Within DFT-r2SCAN, V2CrMn in F-43m is found to have a 3d orbital population per V atom (occupied states) of 4.0, an occupied V 3d band center relative to the Fermi level of -1.26 eV, a 3d orbital population per Cr atom (occupied states) of 5.1, an occupied Cr 3d band center relative to the Fermi level of -1.89 eV, a 3d orbital population per Mn atom (occupied states) of 5.7 and an occupied Mn 3d band center relative to the Fermi level of -2.36 eV.
A Te monovacancy in SnSb2Te4 in R-3m (6c site (0, 0, 0.13), most favorable growth conditions for this defect) was studied in r2SCAN+rVV10 with HSE06 band edges (remark: further charges may be stable), where its defect formation energy at mid-gap equals 1.67 eV.
Within r2SCAN+rVV10 shifted to the HSE06 gap, Na3Ce2YSe6 in C2/m is found to have a static refractive index n(0) of 2.15, an optical dielectric constant of 4.64, an index of refraction n for 589 nm light of 2.22, a static electronic birefringence of 0.104, a Δn(589 nm) of 0.121 and an Abbe no. of 22.
Within DFT-r2SCAN, Y4SbTe3 in Pm-3m is found to have a mass per unit volume of 6.07 g/cc, a formation energy ΔE_cp relative to the most competing phases of 15 meV per atom, a cohesive energy (E_coh) of 4.75 eV atom⁻¹ and a DOS(E_F) of 0.51 per eV per atom.
Ga2Se2Te in R-3m (+1% biaxial (0001) strain at constant perpendicular cell length) was studied in DFT (LDA), where its lowest optical phonon frequency at Γ (imaginary shown as negative) equals -41.78 cm⁻¹.
Eu3Os2O10 in C2/m was studied in DFT-r2SCAN, where its 5d-projected local density of states at the Fermi level per eV per europium atom equals 0.065, its 4f-projected local density of states at the Fermi level per eV per europium atom equals 2.98, its 5d-projected local density of states at the Fermi level per eV per osmium atom equals 0.46 and its 2p-projected local density of states at the Fermi level per eV per oxygen atom equals 0.12.
Within DFT-HSE06, Cu2SiSe3 in Cc is found to have a calculated lowest direct bandgap of 1.40 eV and a calculated band gap including spin-orbit coupling of 1.38 eV.
AcMgPtZn2 in Imm2 was studied in DFT-r2SCAN, where its ε_2^inter(3 eV) equals 9.1 and its ε_2^inter(5 eV) equals 4.2.
HfZr2TiO8 in Imm2 was studied in DFT-r2SCAN, where its atomic volume equals 12.2 A^3/atom.
Ag2GeAsSe4 in P1 was studied in DFT-r2SCAN, where its CIELAB lightness L* equals 72, its CIE 1976 a* coordinate equals -2, its CIELAB b* equals -1 and its CIE 1976 a,b chroma equals 2.
The (11-20) surface of Ir2InO6 in P-31m (7.7 Å film) was studied in HISS (remark: doubtful: this k-mesh is coarse for a metal), where its workfunction equals 6.24 eV.
amorphous Ti–Ta–La–O (17.5 at.% Ti, 8.9 at.% Ta, 6.6 at.% La and 67.1 at.% O) was studied in r2SCAN with HSE06's shift (remark: a learned potential made the glass), where its calculated optical gap E_opt from Tauc extrapolation equals 4.324 eV and its real part of the refractive index at 633 nm equals 2.216.
Within r2SCAN+rVV10, RbLiNpSe3 in Cmcm is found to have a separation of the two highest valence bands in the VBM spin channel of 0.00 eV.
Zn4Al in I4/m was studied in DFT-r2SCAN, where its CIELAB lightness L* equals 93, its CIE 1976 a* coordinate equals 10, its CIELAB b* equals 6 and its CIE 1976 a,b chroma equals 11.
A film, in (001) orientation, of Au2SnBi (t_film ≈ 8 Å, surface ∥ parent {10-10}_hex) was studied in DFT-PBEsol, where its workfunction equals 4.37 eV.
Within DFT-HSE06, a B atom occupying a C lattice site complexed with a vanadium atom occupying a Si lattice site in 4H-carborundum is found to have an E_bind (positive = bound) for B_C^{-1} + V_Si^{+1} ⇌ (B_C-V_Si)^{0} of 0.99 eV, an E_bind (positive = bound) for B_C^{-1} + V_Si^{0} ⇌ (B_C-V_Si)^{-1} of 0.01 eV and an E_bind (positive = bound) for B_C^{-1} + V_Si^{-1} ⇌ (B_C-V_Si)^{-2} of -0.91 eV.
Within r2SCAN+rVV10, SnSbAs in Imm2 is found to have an ε_2^inter(0.5 eV) of 80, an ε_2^inter(0.75 eV) of 28, an ε_2^inter(1 eV) of 19, an ε_2^inter(1.25 eV) of 27, an ε_2^inter(1.5 eV) of 38 and an ε_2^inter(2 eV) of 28.
Ba2RhIrO6 in C2/m was studied in DFT-r2SCAN, where its energy above the convex hull equals 3 meV per atom, its cohesive energy (E_coh) equals 5.22 eV atom⁻¹, its mass per unit volume equals 7.98 g/cc and its formation energy with SOC equals -1.861 eV atom⁻¹.
K2ThF6 in P-62m was studied in DFT-r2SCAN, where its square of the largest thickness-shear coupling factor k equals 6.4 %, its maximum e_31,f equals 0.38 C/m2 and its maximum thin-film energy harvesting figure of merit equals 2.8 GPa.
Within DFT-HSE06, a Mo atom occupying a Hf site in amorphous HfSiO4 (averaged over sites) (remark: this method missed its lab check; a learned potential made the glass) is found to have a vertical (Franck–Condon) 0 → +1 transition level above the VBM of 1.54 eV, an energy separation from the vertical 0 → +1 level up to the conduction band edge of 4.40 eV, a vertical (Franck–Condon) 0 → -1 transition level above the VBM of 5.25 eV, an energy separation from the vertical 0 → -1 level up to the conduction band edge of 0.68 eV, a vertical (Franck–Condon) -1 → 0 transition level above the VBM of 2.43 eV and an energy separation from the vertical -1 → 0 level up to the conduction band edge of 3.51 eV.
Within r2SCAN + spin-orbit coupling, p-type transport in Sn2Te5 in C2/m (remark: The undoped crystal's own electrons and holes change the coefficient by 10 μV/K or more up to 10¹⁸ per cm³ at 300 K, up to 10¹⁹ at 600 K and up to 10¹⁹ at 900 K, and the second set's often at heavier doping and lower temperature too. Those values hang on the gap, and on giving electrons and holes the same relaxation time. r2SCAN usually makes a gap too narrow. HSE06 gives these bands a gap of 0.32 eV) is found to have a thermoelectric power (TEP) at 600 K with doping of 1e+18 per cubic centimetre of 109 μV/K, a thermoelectric power (TEP) at 600 K with doping of 1e+19 per cubic centimetre of 181 μV/K and a thermoelectric power (TEP) at 600 K with doping of 1e+20 per cubic centimetre of 81 μV/K.
RbSr2OsO5 in Immm was studied in DFT-r2SCAN, where its Néel temperature equals 90 K, its mean-field ordering temperature equals 599 K, its paramagnetic Curie–Weiss temperature equals -547 K, its spin-wave bandwidth equals 123 meV and its max. magnon speed equals 72 km/s.
Within r2SCAN+rVV10 shifted to the HSE06 gap, NaAgSn2Cl6 in R3 is found to have a threshold energy for direct absorption of 1 per micrometer of 4.32 eV, a calculated absorption onset relative to the band gap of 0.16 eV, a threshold energy for direct absorption of 10 per micrometer of 4.36 eV, an α at 589 nm (direct transitions only) of 0.00 per μm and a theoretical maximum power conversion efficiency of a 0.5 μm thick solar cell from direct absorption of 0.0 %.
Within DFT-r2SCAN, K2AlH4F in P4/mmm is found to have an atomic volume of 15.9 A^3/atom.